DFT results

1. GaS, 2D slab: SevenNet-0 (machine-learned potential) mean in-plane Young's modulus of the sheet 50.80 N/m